At the r2SCAN level, CrNb5WO4 [P4/mmm] shows a shear modulus of elasticity of 115 GPa and a modulus of elasticity in tension of 295 GPa.

At the r2SCAN level, La2Pt4CuSi3 [P-4m2] shows a shear modulus of elasticity of 39.3 GPa, a modulus of elasticity in tension of 108 GPa, a negative ratio of transverse to axial strain of 0.38, a ρ_calc of 10.9 g/cc, an inverse volume compressibility of 150 GPa and a universal elastic anisotropy index of 3.2.

At the r2SCAN level, CrRh2Ir5 [I4/mmm] shows a shear modulus of elasticity of 203 GPa, a modulus of elasticity in tension of 501 GPa, a negative ratio of transverse to axial strain of 0.24, a ρ_calc of 18.2 g/cc, an inverse volume compressibility of 318 GPa and a universal elastic anisotropy index of 0.26.

According to r2SCAN, Y2PdAuAl4 [Amm2] has a shear modulus of elasticity of 62.9 GPa, a modulus of elasticity in tension of 157 GPa, a negative ratio of transverse to axial strain of 0.24, a ρ_calc of 6.40 g/cc, an inverse volume compressibility of 100 GPa and a universal elastic anisotropy index of 0.50.